First-principles data

orthorhombic Cu4 O4 Sn1 (space group Pcca, no. 54) by r²SCAN+rVV10 => unit-cell volume 444.6 Å³, number of formula units Z 4, volume per atom 12.35 Å³
orthorhombic Co3 Ir1 (space group Cmc2_1, no. 36) by SevenNet-0 (machine-learned potential) => volume of the unit cell (16 atoms) 187.4 Å³, volume per atom 11.71 Å³
Na2AgAsS4 (space group I-4) by SevenNet-l3i5 (machine-learned potential) => cell volume V 380.2 Å³, number of formula units Z 2, volume per atom 23.76 Å³
Zn4InGaO7 (space group P63/mmc) by BEEF-vdW => unit cell volume (26 atoms) 324.0 Å³
orthorhombic Mg2 N3 Ta1 (space group Cmc2_1, no. 36) by PET-OMAD-S (machine-learned potential) => cell volume (24 atoms) 316.2 Å³
tetragonal In1 Nb3 Zn2 (space group P4/mmm, no. 123) by DFT (PBEsol) => unit cell volume 99.80 Å³, number of atoms in the cell 6
cubic cadmium sulfide (space group F-43m, no. 216) by r²SCAN+rVV10 => cell volume (Z = 4) 200.3 Å³
tetragonal ordered Mg0.8Cd0.2Te (space group I-4, no. 82) by r2SCAN meta-GGA => cell volume V 681.0 Å³, number of atoms in the cell 20
orthorhombic lutetium tantalate (space group Cmmm, no. 65) by LAK => cell volume 157.0 Å³, number of formula units Z 2
tetragonal Al12 Nb3 Sc1 (space group P4mm, no. 99) by r2SCAN meta-GGA => cell volume (Z = 1) 257.3 Å³
cubic Co1 Cu1 Nb1 Rh1 (space group F-43m, no. 216) by r²SCAN-L => unit-cell volume 216.0 Å³, number of atoms in the cell 16
orthorhombic Mo1 Sb2 (space group Pnnm, no. 58) by SevenNet-0 (machine-learned potential) => cell volume 139.0 Å³, number of formula units Z 2, volume per atom 23.17 Å³
tetragonal Ba2 O6 Sn1 Zr1 (space group P4/mmm, no. 123) by r2SCAN meta-GGA => volume of the unit cell (10 atoms) 144.7 Å³, volume per atom 14.47 Å³
tetragonal Bi1 O2 Y2 (space group I4/mmm, no. 139) by DFT-LDA => unit cell volume (10 atoms) 189.3 Å³, volume per atom 18.93 Å³
tetragonal In3 La1 Zn1 (space group I4mm, no. 107) by r²SCAN+rVV10 => unit-cell volume (10 atoms) 245.3 Å³
gallium arsenide by DFT-LDA => cell volume V 175.9 Å³, number of formula units Z 4